## Zr3Mn2Si3 (Cmcm)
r²SCAN results
total magnetic moment: 0.00 μB per formula unit

## rock-salt YN (Fm-3m)
r2SCAN+rVV10 results
net magnetic moment: 0.00 μB per formula unit

## CdCoC4N4Se4 (I-4)
HISS results
remark: another spin order may be lower
magnetic moment: 3.00 μB per formula unit

## rhombohedral Sc2Hf2N3F2 (R-3m, rhombohedral)
r²SCAN results
magnetic moment: 0.00 μB/formula unit

## trigonal IrNi3Cu2 (P-3m1, trigonal)
HSE06 results
remark: doubtful; another spin order may be lower
total spin moment per formula unit: 3.95 μB

## monoclinic CrIn31Sn16Se16 (P2, monoclinic)
r2SCAN+rVV10 results
remark: the magnetic order is undecided
magnetic moment: 0.00 μB/formula unit

## CuNb2BSe2 (P3m1)
r²SCAN results
magnetic moment per formula unit: 0.00 μB

## LiNbO3-type lithium tantalate
r²SCAN results
total magnetic moment: 0.00 μB per formula unit

## monoclinic LaFe2Br8 (Cm, monoclinic)
r2SCAN+U+rVV10 results
magnetic moment per formula unit: 0.00 μB

## CuV2O6 (P-1)
optB86b-vdW results
total magnetic moment: 1.00 μB per formula unit

## KAgPtBr6 (R3)
r2SCAN+rVV10 results
total magnetic moment: 0.00 μB per formula unit

## cubic FeGaPb (F-43m, cubic)
LDA (VWN) results
remark: not the ground state
net magnetic moment per formula unit: 1.89 μB

## orthorhombic AlBN2 (Pna2_1, orthorhombic)
r²SCAN results
magnetic moment: 0.00 μB per formula unit

## tetragonal Bi15PtV16O64 (I-4m2, tetragonal)
r²SCAN results
remark: the magnetic order is undecided
magnetic moment: 1.00 μB/formula unit

## monoclinic Rb3LaPu2Se6 (C2/m, monoclinic)
r2SCAN+rVV10 results
net magnetic moment: 10.00 μB per formula unit

## rhombohedral SrYbO2 (R-3m, rhombohedral)
r²SCAN results
total magnetic moment: 0.00 μB/formula unit